DFT results

MgTi3Rh4 (R-3m, No. 166) / r2SCAN / bare plasma frequency ωpl 3.64 eV / RMS Fermi velocity 2.59 ×10⁵ m/s / bulk resistivity × electron mean free path 10.4 ×10⁻¹⁶ Ω m² / minimum plasma energy ħω_p 3.44 eV / largest intraband plasma frequency 3.73 eV / figure of merit ρλ along the optimal transport axis 10.0 ×10⁻¹⁶ Ω m²
Sr3Ni2Zn9 (Immm, No. 71) / r2SCAN / bare plasma frequency ωpl 3.98 eV / RMS Fermi velocity 4.90 ×10⁵ m/s / bulk resistivity × electron mean free path 16.9 ×10⁻¹⁶ Ω m² / minimum plasma energy ħω_p 3.37 eV / largest intraband plasma frequency 4.37 eV / figure of merit ρλ along the optimal transport axis 13.7 ×10⁻¹⁶ Ω m²
VGeAs (P4/nmm, No. 129) / r2SCAN / bare plasma frequency ωpl 1.82 eV / RMS Fermi velocity 2.68 ×10⁵ m/s / bulk resistivity × electron mean free path 45.7 ×10⁻¹⁶ Ω m² / minimum plasma energy ħω_p 1.72 eV / largest intraband plasma frequency 1.87 eV / figure of merit ρλ along the optimal transport axis 41.4 ×10⁻¹⁶ Ω m²
NpIrAl4Si2 (P4/mmm) / r2SCAN / bare plasma frequency ωpl 2.75 eV / RMS Fermi velocity 4.28 ×10⁵ m/s / bulk resistivity × electron mean free path 30.1 ×10⁻¹⁶ Ω m² / minimum plasma energy ħω_p 2.35 eV / largest intraband plasma frequency 2.94 eV / figure of merit ρλ along the optimal transport axis 26.7 ×10⁻¹⁶ Ω m²
CaAg6Al6 (Immm, No. 71) / r2SCAN / bare plasma frequency ωpl 4.67 eV / RMS Fermi velocity 8.17 ×10⁵ m/s / bulk resistivity × electron mean free path 19.3 ×10⁻¹⁶ Ω m² / minimum plasma energy ħω_p 4.54 eV / largest intraband plasma frequency 4.77 eV / figure of merit ρλ along the optimal transport axis 18.9 ×10⁻¹⁶ Ω m²
CoPtAsO6 (P-31c, No. 163) / r2SCAN+U / bare plasma frequency ωpl 1.47 eV / RMS Fermi velocity 1.59 ×10⁵ m/s / bulk resistivity × electron mean free path 37.4 ×10⁻¹⁶ Ω m² / minimum plasma energy ħω_p 1.38 eV / largest intraband plasma frequency 1.65 eV / figure of merit ρλ along the optimal transport axis 31.9 ×10⁻¹⁶ Ω m²
Sr2MgPt3Si4 (P-4m2, No. 115) / r2SCAN / bare plasma frequency ωpl 4.73 eV / RMS Fermi velocity 6.43 ×10⁵ m/s / bulk resistivity × electron mean free path 14.7 ×10⁻¹⁶ Ω m² / minimum plasma energy ħω_p 3.40 eV / largest intraband plasma frequency 5.27 eV / figure of merit ρλ along the optimal transport axis 12.0 ×10⁻¹⁶ Ω m²
CuTa4Te4Se4 (F-43m, No. 216) / r2SCAN / bare plasma frequency ωpl 1.76 eV / RMS Fermi velocity 2.17 ×10⁵ m/s / bulk resistivity × electron mean free path 40.6 ×10⁻¹⁶ Ω m²